With r²SCAN+rVV10 with HSE06 band edges, we obtain for RuAl2(101) deposited on BaBr2(001) a valence offset (film less substrate) of 3.05 eV and a conduction offset (film less substrate) of -1.55 eV.
With AM05, we obtain for Ag9NTe3 (Pm-3m) a density of states within about 0.4 eV of the Fermi level of 0.262 states/eV per atom.